Computed values

HfSe2 (space group Fm-3m, No. 225) by optB88-vdW -> volume of the unit cell 284.0 Å³, number of formula units Z 4
LuTe3 (space group Cmcm, No. 63) by rev-vdW-DF2 -> volume of the unit cell (16 atoms) 466.6 Å³
Tl2Te5 (space group C2/m, No. 12) by r2SCAN -> volume of the unit cell 508.8 Å³, number of atoms in the cell 14, volume per atom 36.34 Å³
A15 Ti3Ir by HSE06 -> volume of the unit cell 124.4 Å³, number of formula units Z 2
MnIr4Ga3 (space group Fd-3m, No. 227) by r2SCAN -> volume of the unit cell (128 atoms) 1774 Å³
CH6BeCl3P (space group Pc, No. 7) by r²SCAN+rVV10 -> volume of the unit cell 659.5 Å³, number of atoms in the cell 48
rock-salt CaO (space group Fm-3m) by HSE06 -> volume of the unit cell 110.5 Å³, number of formula units Z 4, volume per atom 13.81 Å³
Sc7BiO4Te8 (space group I4mm, No. 107) by PBEsol -> volume of the unit cell 913.1 Å³, number of atoms in the cell 40
Li2GaAlO4 (space group I-4, No. 82) by MACE-MPA-0 (machine-learned potential) -> volume of the unit cell 174.3 Å³, number of formula units Z 2
Ca2Ti5O12 (space group P-1, No. 2) by r2SCAN -> volume of the unit cell 209.6 Å³, number of atoms in the cell 19
K3CoH6 (space group Pnma, No. 62) by r2SCAN -> volume of the unit cell 600.8 Å³, number of atoms in the cell 40, volume per atom 15.02 Å³
LaRh3Al2 (space group P6/mmm, No. 191) by GAM -> volume of the unit cell (6 atoms) 106.9 Å³